compound  symmetry  functional  result
RbKAu2C4  P-4m2  TPSS  volume of the unit cell 221.4 Å³; number of formula units Z 1
β-H2NiO2  -  r2SCAN+rVV10  volume of the unit cell 37.18 Å³; number of atoms in the cell 5; volume per atom 7.436 Å³
KNa4CuO2Te  P4/mmm  DFT (r2SCAN)  volume of the unit cell (9 atoms) 200.2 Å³
FePd3  I4/mmm  PET-OMat-S (machine-learned potential)  volume of the unit cell 117.5 Å³; number of atoms in the cell 8; volume per atom 14.69 Å³
Rb2Hf6C3O6  P2_1/c  DFT (r2SCAN)  volume of the unit cell (Z = 2) 510.0 Å³
TmTbNi14Ga3  R3m  DFT-PBE  volume of the unit cell (hexagonal axes) 734.7 Å³; number of atoms in the cell 57; volume per atom 12.89 Å³
Nb11Tc7O52  P3  DFT (r2SCAN)  volume of the unit cell (70 atoms) 1217 Å³
cubic perovskite BTO  -  WC  volume of the unit cell (Z = 1) 63.11 Å³
HgSnF6  R-3  r2SCAN+rVV10  volume of the unit cell (hexagonal axes, 24 atoms) 348.2 Å³; volume per atom 14.51 Å³
DyFeCo4  P-6m2  DFT-PBEsol  volume of the unit cell 78.84 Å³; number of atoms in the cell 6
Cd3Hg3SeS2Te3  Cm  r2SCAN+D4  volume of the unit cell 735.7 Å³; number of atoms in the cell 24
BiSbSTeSe  Cm  vdW-DF  volume of the unit cell (Z = 4) 665.7 Å³
Fe2Co3Ga  P-3m1  DFT (r2SCAN)  volume of the unit cell 136.8 Å³; number of atoms in the cell 12
HfTaTeI7  P2  r2SCAN+D4  volume of the unit cell 779.6 Å³; number of atoms in the cell 20
Tl4YAc3S8  R-3m  r2SCAN+rVV10  volume of the unit cell (hexagonal axes, Z = 3) 1420 Å³; volume per atom 29.58 Å³
rock-salt rubidium iodide  Fm-3m  optB86b-vdW  volume of the unit cell (8 atoms) 389.8 Å³; volume per atom 48.73 Å³